We ran HSE on tetragonal ordered HgS₀.₂Se₀.₈ (space group #139) and found that its E_f is -0.08 eV atom⁻¹.

When tetragonal NaZn₂InTe₄ (space group #121) is calculated with r2SCAN+rVV10, the volume is 32.4 Å³ per atom.

When hexagonal TiCuGa (space group #187) is calculated with r²SCAN, the titanium 3d occupation number per atom is 2.9, the centroid of the occupied Ti 3d PDOS (EF = 0) is -1.70 eV, the copper 3d occupation number per atom is 9.7, the centroid of the occupied Cu 3d PDOS (EF = 0) is -3.53 eV, the gallium 4s occupation number per atom is 1.2 and the centroid of the occupied Ga 4s PDOS (EF = 0) is -7.01 eV.

We ran HSE on PbHg4S3Se2 (space group C2/m) and found that its theoretical energy band gap is 0.00 eV.

We ran HSE06 with spin–orbit coupling on the Zn₀.₆₂₅Cd₀.₃₇₅Se/Cd₀.₁₈₇₅Mg₀.₈₁₂₅S₀.₈₇₅Se₀.₁₂₅ heterojunction, coherently strained to (001)-oriented ZnSe and found that its conduction band lineup (Cd₀.₁₈₇₅Mg₀.₈₁₂₅S₀.₈₇₅Se₀.₁₂₅ measured from Zn₀.₆₂₅Cd₀.₃₇₅Se) is 0.536 eV, its valence band lineup (Zn₀.₆₂₅Cd₀.₃₇₅Se measured from Cd₀.₁₈₇₅Mg₀.₈₁₂₅S₀.₈₇₅Se₀.₁₂₅) is 1.336 eV, its theoretical energy gap of Zn₀.₆₂₅Cd₀.₃₇₅Se is 1.820 eV and its theoretical energy gap of Cd₀.₁₈₇₅Mg₀.₈₁₂₅S₀.₈₇₅Se₀.₁₂₅ is 3.692 eV.

We ran r²SCAN on tetragonal Li₂TlICl₂ (space group #121) and found that its volume is 27.0 Å³ per atom.

When orthorhombic BaPdNiAl₅ (space group #44) is calculated with r²SCAN, the E_f is -0.56 eV atom⁻¹.

When monoclinic BaSe₂ (space group #15) is calculated with r2SCAN+rVV10, the elastic tensor component C46 is 3.8 GPa.

When hexagonal YMg₃Cu₂ (space group #194) is calculated with r²SCAN, the electronic density of states at the Fermi level N(EF) is 0.63 per eV per atom.

We ran r²SCAN on hexagonal LaPO₄ (space group #180) (T = 300 K) and found that its ω at 50% κph accumulation (100 nm grains) is 63 cm^-1 and its ω at 90% κph accumulation (100 nm grains) is 194 cm^-1.

We ran r2SCAN with HSE06 band edges on antisite Mo on the Dy sublattice in monoclinic DyMoO₄Cl (space group #12) and found that its zero-phonon line for electron capture in charge state +1 is 2.08 eV, its Franck-Condon shift dFC for capture of an electron by a center of charge +1 is 0.74 eV, its average vibrational quantum for electron capture by a centre of charge +1 is 65 meV, its lower bound on the electron–phonon coupling strength (Huang–Rhys S) for electron capture at defect charge +1 is 11.4, its classical energy barrier to non-radiative electron capture by the defect in charge state +1 is 0.61 eV and its free-to-bound emission peak (radiative electron capture, initial q = +1) is 1.34 eV.

We ran r²SCAN on tetragonal V₄FeGe₃ (space group #140) and found that its net magnetic moment μ is 0.36 μ_B/atom.

We ran r²SCAN on cubic ZnRh₅S₈ (space group #216) and found that its average Bader volume of Zn is 13.8 Å^3, its average Bader volume of Rh is 15.0 Å^3 and its average Bader volume of S is 19.4 Å^3.

We ran HSE on hexagonal Ga₄SiC₄ (space group #186) (-0.75% equibiaxial strain in (0001)) and found that its cell parameter a is 3.275 Å, its cell length c is 22.73 Å, its crystal density is 5.585 g/cm^3, its mean nearest-neighbour distance is 1.959 Å, its smallest first-neighbour distance of carbon is 1.882 Å and its longest C bond length in the first coordination shell is 2.156 Å.

We ran r²SCAN on ZnGaAlSe4 (space group I-4) and found that its Se c-axis RMS displacement at 298 K is 0.096 Å and its r.m.s. amplitude of thermal vibration of Se transverse to the c-axis at T = 298 K is 0.098 Å.

We ran r²SCAN on tetragonal Gd₂MgGe₂ (space group #127) and found that its mean Bader effective charge QB of Gd is 1.34 e, its mean Bader effective charge QB of Mg is 1.02 e and its mean Bader effective charge QB of Ge is -1.85 e.

When monoclinic ZrSi₂O₆ (space group #15) is calculated with HSE, the theoretical direct gap Eg^dir is 5.92 eV.

We ran r²SCAN on orthorhombic ScMg₂Rh₂ (space group #65) and found that its volume-normalized absorption cross section of a small nanosphere in water (400–700 nm) is 25 μm²/μm³ and its volume-normalized absorption cross section of a small nanosphere in water (700–1350 nm) is 4.4 μm²/μm³.

We ran r2SCAN+U with independent particles and r2SCAN+U's gap, at long wavelengths on orthorhombic LiMo₂O₄ (space group #74) and found that its zero-frequency birefringence at the independent-particle level is 0.141 and its static refractive index in the independent-particle approximation is 2.30.

We ran r2SCAN+rVV10 with HSE06 band edges on a Rh(111)/ZrO₂(1̄11) (baddeleyite type) stack and found that its n-SBH is 2.02 eV.

When a N substitutional on O in ilmenite-type ZnSnO₃ is calculated with HSE (remark: further charges may be stable), the trap level Et − Ev (3+/2+) is 0.93 eV, the trap depth Ec − Et (3+/2+) is 2.42 eV, the trap level Et − Ev (2+/0) is 0.98 eV, the trap depth Ec − Et (2+/0) is 2.37 eV, the trap level Et − Ev (0/-) is 2.18 eV and the trap depth Ec − Et (0/-) is 1.18 eV.

We ran r²SCAN on a random solid solution of Cu₂Hg₀.₅Fe₀.₅GeS₄ (space group #121) and found that its average sphere-integrated spin moment magnitude per Fe atom is 3.23 Bohr magnetons.

When monoclinic CuZnGaSe₃ (space group #8) is calculated with r²SCAN, the K0 is 67 GPa.

When the (100) tetragonal SrVCoP₂ surface (space group #119) (film thickness 7.6 Å) is calculated with PBEsol+DMFT, the largest long-lived d-shell local moment in the paramagnetic state is 1.537 Bohr magnetons and the maximum short-time (τ = 0) d-shell moment is 2.278 Bohr magnetons.